CsLiMgBr4 [P6_3] was studied in r2SCAN meta-GGA, where its atomic volume equals 37.6 Å³/atom. C2H3N3S [P2_1/c] was studied in r2SCAN+rVV10, where its b-axis hole mass mh,b equals 9.8 m₀, its valence-band hole effective mass at an angle of 4° to c equals 24 m₀ and its mh* (4° from a*) equals 44 m₀. Within r2SCAN meta-GGA, W6GeSi2 [P-62m] is found to have an atomic volume of 14.9 Å³/atom. AuSc3N2 [P63/mmc] was studied in r2SCAN meta-GGA, where its density of states at the Fermi level equals 0.42 per eV per atom.